Calculated properties

Li2CdPb (space group Fm-3m) by PBEsol => volume of the conventional unit cell (Z = 4) 305.6 Å³
CuRuTi2 (space group P4/mmm) by PET-OMAD-S (machine-learned potential) => volume of the conventional unit cell (Z = 1) 56.32 Å³, volume per atom 14.08 Å³
CaFeO2 (space group Cmmm) by PET-OMat-S (machine-learned potential) (remark: not the ground state) => conventional cell volume (Z = 2) 100.8 Å³
As2FeO10Ti2 (space group P2_1/c) by PBE+U => volume of the conventional unit cell 394.8 Å³, number of formula units Z 2
ordered Sr0.5Ca0.5Cl (space group R-3m) by optB86b-vdW => unit cell volume (hexagonal axes, 12 atoms) 435.9 Å³
B2GaO6Sc (space group R-3) by PBE => cell volume V (hexagonal axes) 287.1 Å³, number of atoms in the cell 30
MoTi2Zr (space group P4/mmm) by SCAN => conventional cell volume (4 atoms) 71.91 Å³, volume per atom 17.98 Å³
AlLa4Pd (space group P2_1/m) by r2SCAN => unit-cell volume 354.1 Å³, number of formula units Z 2
AsBi2NZn6 (space group Fm-3m) by PET-OMat-S (machine-learned potential) => cell volume 786.2 Å³, number of atoms in the cell 40
InMg3Y4 (space group Im-3m) by r2SCAN => unit cell volume 435.0 Å³, number of formula units Z 2
F7K2TlZn2 (space group I4/mmm) by r2SCAN => unit cell volume (24 atoms) 355.0 Å³
gray As (space group R-3m) by r²SCAN+rVV10 => unit cell volume (hexagonal axes) 130.8 Å³, number of atoms in the cell 6, volume per atom 21.80 Å³
TaTe2 (space group P63/mmc) by LDA => unit cell volume 151.2 Å³, number of atoms in the cell 6
BaO6PdSe2 (space group C2/c) by PBEsol => unit cell volume 676.5 Å³, number of formula units Z 4, volume per atom 16.91 Å³
GaO16Ti7 (space group Immm) by r²SCANh => cell volume (48 atoms) 494.4 Å³, volume per atom 10.30 Å³
Fr4BiAsSb4 (space group Fmm2) by PET-MAD-S 1.6 (machine-learned potential) => unit cell volume (Z = 4) 2072 Å³, volume per atom 51.81 Å³
LaRuSi3 (space group I4mm) by mBEEF => conventional cell volume (Z = 2) 176.7 Å³
CrB-type AlZr (space group Cmcm) by PBEsol => unit cell volume 153.8 Å³, number of atoms in the cell 8
Ti2Ga2N (space group C2/m) by r2SCAN => unit cell volume 818.4 Å³, number of atoms in the cell 60
InPtRhSc (space group I-4m2) by LDA => unit-cell volume 129.0 Å³, number of formula units Z 2
K2O8SSe (space group P1) by r2SCAN => volume of the unit cell (12 atoms) 192.5 Å³
Mn2O8V3 (space group C2/m) by r2SCAN => cell volume V (26 atoms) 279.2 Å³
trigonal caesium antimony bromide by r2SCAN => volume of the conventional unit cell 540.3 Å³, number of formula units Z 1
PtV (space group Pm-3m) by r²SCAN+rVV10 => conventional cell volume (2 atoms) 30.01 Å³, volume per atom 15.00 Å³
C28H22Cl2CuN6O2S2 (space group P-1) by r²SCAN+rVV10 => unit cell volume 659.0 Å³, number of atoms in the cell 63
BiO4Pu (space group I4_1/amd) by r2SCAN => volume of the conventional unit cell (Z = 4) 317.8 Å³
Sr2Au3GaSn4 (space group P-4m2) by r2SCAN => volume of the conventional unit cell 251.1 Å³, number of formula units Z 1
Ba4CrNi3O28P8 (space group P1) by r²SCAN+U => unit cell volume (44 atoms) 604.6 Å³
Co2Ni4PdPt (space group Pmmm) by PBE => conventional cell volume (8 atoms) 97.30 Å³
CuPt6Sn (space group Fm-3m) by r2SCAN => unit cell volume (32 atoms) 493.1 Å³
La4N4PdZn (space group Cmmm) by SevenNet-0 (machine-learned potential) => unit-cell volume (20 atoms) 365.8 Å³, volume per atom 18.29 Å³
Fe8H6O15 (space group C2/m) by r²SCAN+U+rVV10 => cell volume 555.1 Å³, number of atoms in the cell 58, volume per atom 9.570 Å³